## Sc₄CoTe (space group P2₁/m, no. 11)
r²SCAN results
field gradient Vzz (Co): -7.28 ×10²¹ V/m²
field gradient's asymmetry (Co): 0.55
quadrupole coupling size (Co): 74.0 MHz
highest NQR line (Co): 15.4 MHz
field gradient Vzz (Te): -1.83 ×10²¹ V/m²
field gradient's asymmetry (Te): 0.69

## ScTi₂ (space group Cmcm, no. 63)
r²SCAN results
field gradient Vzz (Sc): -3.00 ×10²¹ V/m²
field gradient's asymmetry (Sc): 0.37
quadrupole coupling size (Sc): 15.9 MHz
highest NQR line (Sc): 3.37 MHz
field gradient Vzz (Ti): -0.80 ×10²¹ V/m²
field gradient's asymmetry (Ti): 0.54

## CaLaY (space group I4mm, no. 107)
r²SCAN results
field gradient Vzz (Ca): -0.81 ×10²¹ V/m²
field gradient's asymmetry (Ca): 0.11
quadrupole coupling size (Ca): 0.800 MHz
highest NQR line (Ca): 0.171 MHz
field gradient Vzz (La): -2.27 ×10²¹ V/m²
field gradient's asymmetry (La): 0.13

## Sn2SbCl7 (space group C2/c)
r²SCAN+rVV10 results
field gradient Vzz (Sn): -21.5 ×10²¹ V/m²
field gradient's asymmetry (Sn): 0.34
field gradient Vzz (Sb): -18.9 ×10²¹ V/m²
field gradient's asymmetry (Sb): 0.50
quadrupole coupling size (Sb): 249 MHz
highest NQR line (Sb): 71.5 MHz

## Pd₄Cu₃In (space group P4/mmm, no. 123)
r²SCAN results
field gradient Vzz (Pd): -2.56 ×10²¹ V/m²
field gradient's asymmetry (Pd): 0.52
quadrupole coupling size (Pd): 40.9 MHz
highest NQR line (Pd): 11.7 MHz
field gradient Vzz (In): -1.90 ×10²¹ V/m²
field gradient's asymmetry (In): 0.00

## TiRu₄Al₃ (space group I4/mmm, no. 139)
r²SCAN results
field gradient Vzz (Ti): -0.69 ×10²¹ V/m²
field gradient's asymmetry (Ti): 0.00
quadrupole coupling size (Ti): 4.15 MHz
highest NQR line (Ti): 0.889 MHz
field gradient Vzz (Ru): 1.00 ×10²¹ V/m²
field gradient's asymmetry (Ru): 0.32

## Ba₃Rh₂ (space group R3̄, no. 148)
r²SCAN results
field gradient Vzz (Rh): -4.11 ×10²¹ V/m²
field gradient's asymmetry (Rh): 0.11

## C₂₂H₂₄N₄O₄Zn (space group P1̄, no. 2)
r²SCAN+rVV10 results
field gradient Vzz (Zn): -3.34 ×10²¹ V/m²
field gradient's asymmetry (Zn): 0.77
quadrupole coupling size (Zn): 9.85 MHz
highest NQR line (Zn): 2.71 MHz

## Mg4Rh2Ag (space group R-3m)
r²SCAN results
field gradient Vzz (Ag): 1.69 ×10²¹ V/m²
field gradient's asymmetry (Ag): 0.00

## C₁₆H₂₀CuN₄O₆ (space group P1̄, no. 2)
r²SCAN+rVV10 results
field gradient Vzz (Cu): 3.85 ×10²¹ V/m²
field gradient's asymmetry (Cu): 0.75
quadrupole coupling size (Cu): 20.5 MHz
highest NQR line (Cu): 11.2 MHz

## Pt₂AgB₂ (space group I4/mmm, no. 139)
r²SCAN results
field gradient Vzz (Ag): 7.65 ×10²¹ V/m²
field gradient's asymmetry (Ag): 0.00
field gradient Vzz (B): -0.97 ×10²¹ V/m²
field gradient's asymmetry (B): 0.00
quadrupole coupling size (B): 0.948 MHz
highest NQR line (B): 0.474 MHz

## Ba₂SnBi₄ (space group I4/mmm, no. 139)
r²SCAN+rVV10 results
field gradient Vzz (Bi): -72.5 ×10²¹ V/m²
field gradient's asymmetry (Bi): 0.71
quadrupole coupling size (Bi): 740 MHz
highest NQR line (Bi): 118 MHz

## CaCo₂P₂ (space group I4/mmm, no. 139)
r²SCAN results
field gradient Vzz (Ca): -0.97 ×10²¹ V/m²
field gradient's asymmetry (Ca): 0.00
quadrupole coupling size (Ca): 0.956 MHz
highest NQR line (Ca): 0.205 MHz
field gradient Vzz (Co): -2.14 ×10²¹ V/m²
field gradient's asymmetry (Co): 0.00

## BaSrPd2Tl4 (space group Amm2)
r²SCAN results
field gradient Vzz (Ba): 6.01 ×10²¹ V/m²
field gradient's asymmetry (Ba): 0.29
quadrupole coupling size (Ba): 34.3 MHz
highest NQR line (Ba): 17.4 MHz
field gradient Vzz (Sr): 5.03 ×10²¹ V/m²
field gradient's asymmetry (Sr): 0.86

## InNp₂F₈ (space group C2/m, no. 12)
r²SCAN+U results
field gradient Vzz (In): -1.02 ×10²¹ V/m²
field gradient's asymmetry (In): 0.48
quadrupole coupling size (In): 19.1 MHz
highest NQR line (In): 3.13 MHz

## MgRuCuGa (space group Pmmm)
r²SCAN results
field gradient Vzz (Ga): -7.59 ×10²¹ V/m²
field gradient's asymmetry (Ga): 0.52
quadrupole coupling size (Ga): 31.4 MHz
highest NQR line (Ga): 16.4 MHz

## SrHfTiIr₂ (space group I4̄m2, no. 119)
r²SCAN results
field gradient Vzz (Ti): 3.47 ×10²¹ V/m²
field gradient's asymmetry (Ti): 0.00
quadrupole coupling size (Ti): 20.7 MHz
highest NQR line (Ti): 4.44 MHz

## FeRh₅Zn₂ (space group I4/mmm, no. 139)
r²SCAN results
field gradient Vzz (Fe): -1.58 ×10²¹ V/m²
field gradient's asymmetry (Fe): 0.00
field gradient Vzz (Zn): -1.24 ×10²¹ V/m²
field gradient's asymmetry (Zn): 0.00
quadrupole coupling size (Zn): 3.66 MHz
highest NQR line (Zn): 1.10 MHz

## Li2SrBe4O6 (space group P4/ncc)
r²SCAN results
field gradient Vzz (Li): -0.175 ×10²¹ V/m²
field gradient's asymmetry (Li): 0.77
quadrupole coupling size (Li): 0.170 MHz
highest NQR line (Li): 0.093 MHz
field gradient Vzz (Sr): -0.89 ×10²¹ V/m²
field gradient's asymmetry (Sr): 0.00

## CrRu₃Ga₂ (space group P4/mmm, no. 123)
r²SCAN results
field gradient Vzz (Cr): -1.93 ×10²¹ V/m²
field gradient's asymmetry (Cr): 0.00
quadrupole coupling size (Cr): 7.01 MHz
highest NQR line (Cr): 3.50 MHz
field gradient Vzz (Ga): -1.09 ×10²¹ V/m²
field gradient's asymmetry (Ga): 0.00

## AgBiOF2 (space group Cmcm)
r²SCAN results
field gradient Vzz (O): -3.64 ×10²¹ V/m²
field gradient's asymmetry (O): 0.43
quadrupole coupling size (O): 2.26 MHz
highest NQR line (O): 0.654 MHz
field gradient Vzz (F): 3.43 ×10²¹ V/m²
field gradient's asymmetry (F): 0.22

## MnPd₆Au₁₂ (space group R3̄, no. 148)
r²SCAN results
field gradient Vzz (Mn): 1.50 ×10²¹ V/m²
field gradient's asymmetry (Mn): 0.00
quadrupole coupling size (Mn): 12.0 MHz
highest NQR line (Mn): 3.59 MHz
field gradient Vzz (Pd): 2.69 ×10²¹ V/m²
field gradient's asymmetry (Pd): 0.36

## Cs₂BiPuO₆ (space group Fm3̄m, no. 225)
r²SCAN+U results
field gradient Vzz (Cs): -0.019 ×10²¹ V/m²
field gradient's asymmetry (Cs): 0.00
quadrupole coupling size (Cs): 0.0016 MHz
highest NQR line (Cs): 0.0003 MHz
field gradient Vzz (O): 8.58 ×10²¹ V/m²
field gradient's asymmetry (O): 0.00

## CaZnP₁₄ (space group Pnma, no. 62)
r²SCAN results
field gradient Vzz (Ca): 1.69 ×10²¹ V/m²
field gradient's asymmetry (Ca): 0.41
quadrupole coupling size (Ca): 1.66 MHz
highest NQR line (Ca): 0.350 MHz
field gradient Vzz (Zn): -2.68 ×10²¹ V/m²
field gradient's asymmetry (Zn): 0.06